Computed values

At the r2SCAN meta-GGA level, cubic CoMnNiSb in F4̄3m shows an E above hull of 171 meV atom⁻¹, a cohesive energy of the solid of 3.90 eV per atom, a total density of states (TDOS) at EF of 0.58 per eV per atom, a band-structure Sommerfeld coefficient γ_band of 5.44 mJ/(mol K²), a crystal density of 8.79 g cm⁻³ and a formation energy E_f calculated with spin–orbit coupling (SOC) of -0.110 eV per atom. According to r2SCAN meta-GGA, cubic CoNiScSn in F4̄3m has an E above hull of 22 meV atom⁻¹, a cohesive energy of the solid of 4.63 eV per atom, a total density of states (TDOS) at EF of 0.23 per eV per atom, a band-structure Sommerfeld coefficient γ_band of 2.16 mJ/(mol K²), a crystal density of 7.69 g cm⁻³ and a formation energy E_f calculated with spin–orbit coupling (SOC) of -0.465 eV per atom. At the PBEsol+DMFT level, trigonal In₃Rh₂ in P3̄m1 shows an electronic specific heat coefficient of 8.255 mJ/(mol K²). At the r2SCAN+rVV10 level, amorphous Ge32As28Se40 (remark: a learned potential made the glass) shows a lattice vibrational entropy at room temperature of 4.64 k_B per atom and a zero-point vibrational energy (ZPVE) of 28.4 meV atom⁻¹. According to r2SCAN meta-GGA, rhombohedral CrMn₂Se₆V in R3 has an isochoric heat capacity CV at T = 50 K of 75 J/(mol K), an isochoric heat capacity CV at T = 100 K of 165 J/(mol K), an isochoric heat capacity CV at T = 200 K of 222 J/(mol K), an isochoric heat capacity CV at T = 298 K of 237 J/(mol K), an isochoric heat capacity CV at T = 600 K of 246 J/(mol K) and an isochoric heat capacity CV at T = 1000 K of 248 J/(mol K). According to PBEsol+DMFT, corundum-type O₃V₂ in R3̄c ([0001] axis strained uniaxially by +1.6%) has an electronic specific heat coefficient of 74.55 mJ/(mol K²). According to r2SCAN+rVV10, orthorhombic CuInTe₂ in Pmn2₁ has an isochoric heat capacity CV at T = 50 K of 47.6 J/(mol K), an isochoric heat capacity CV at T = 100 K of 78.0 J/(mol K), an isochoric heat capacity CV at T = 200 K of 93.2 J/(mol K), an isochoric heat capacity CV at T = 298 K of 96.8 J/(mol K), an isochoric heat capacity CV at T = 600 K of 99.2 J/(mol K) and an isochoric heat capacity CV at T = 1000 K of 99.6 J/(mol K). At the PBEsol+DMFT level, cubic TaV in Pm3̄m (1:1 superlattice) shows an electronic specific heat coefficient of 10.264 mJ/(mol K²). According to r2SCAN meta-GGA, hexagonal Ir₃VZr₂ in P6₃/mmc has an E above hull of 0.0 meV atom⁻¹, a cohesive energy of the solid of 7.10 eV per atom, a total density of states (TDOS) at EF of 0.96 per eV per atom, a band-structure Sommerfeld coefficient γ_band of 13.56 mJ/(mol K²), a crystal density of 13.55 g cm⁻³ and a formation energy E_f calculated with spin–orbit coupling (SOC) of -0.875 eV per atom. According to r2SCAN meta-GGA, Ba2In4Ga3Al in P-4m2 has an E above hull of 34 meV atom⁻¹, a cohesive energy of the solid of 3.04 eV per atom, a total density of states (TDOS) at EF of 0.23 per eV per atom, a band-structure Sommerfeld coefficient γ_band of 5.4 mJ/(mol K²) and a crystal density of 6.12 g cm⁻³. At the r2SCAN meta-GGA level, monoclinic Ca₂O₆RhSn in P2₁/c shows a vibrational contribution to the entropy at 50 K of 8 J/(mol K), a vibrational contribution to the entropy at 100 K of 40 J/(mol K), a vibrational contribution to the entropy at 200 K of 121 J/(mol K), a vibrational contribution to the entropy at 298 K of 192 J/(mol K), a vibrational contribution to the entropy at 600 K of 345 J/(mol K) and a vibrational contribution to the entropy at 1000 K of 467 J/(mol K). According to PBEsol+DMFT, Mo₂O₇Y₂ pyrochlore (at p = 10 GPa) has an electronic specific heat coefficient of 86.70 mJ/(mol K²). According to r2SCAN+U, triclinic NiO₁₀Te₂V₂ in P1̄ has an isochoric heat capacity CV at T = 50 K of 39 J/(mol K), an isochoric heat capacity CV at T = 100 K of 112 J/(mol K), an isochoric heat capacity CV at T = 200 K of 219 J/(mol K), an isochoric heat capacity CV at T = 298 K of 278 J/(mol K), an isochoric heat capacity CV at T = 600 K of 342 J/(mol K) and an isochoric heat capacity CV at T = 1000 K of 362 J/(mol K). According to r2SCAN+rVV10, rhombohedral La₈P₃SeTe₄ in R3̄m has an E above hull of 0.0 meV atom⁻¹, a cohesive energy of the solid of 5.53 eV per atom, a total density of states (TDOS) at EF of 0.39 per eV per atom, a band-structure Sommerfeld coefficient γ_band of 14.6 mJ/(mol K²), a crystal density of 6.08 g cm⁻³ and a formation energy E_f calculated with spin–orbit coupling (SOC) of -1.957 eV per atom. At the r2SCAN meta-GGA level, orthorhombic ErNiSi₃ in Cmmm shows a vibrational contribution to the entropy at 50 K of 8.0 J/(mol K), a vibrational contribution to the entropy at 100 K of 34.5 J/(mol K), a vibrational contribution to the entropy at 200 K of 88.0 J/(mol K), a vibrational contribution to the entropy at 298 K of 128.5 J/(mol K), a vibrational contribution to the entropy at 600 K of 209.5 J/(mol K) and a vibrational contribution to the entropy at 1000 K of 272.0 J/(mol K). According to r2SCAN meta-GGA, tetragonal Ge₃Ta₄V in I4/mcm has an E above hull of 10 meV atom⁻¹, a cohesive energy of the solid of 6.44 eV per atom, a total density of states (TDOS) at EF of 0.35 per eV per atom, a band-structure Sommerfeld coefficient γ_band of 6.64 mJ/(mol K²), a crystal density of 13 g cm⁻³ and a formation energy E_f calculated with spin–orbit coupling (SOC) of -0.427 eV per atom.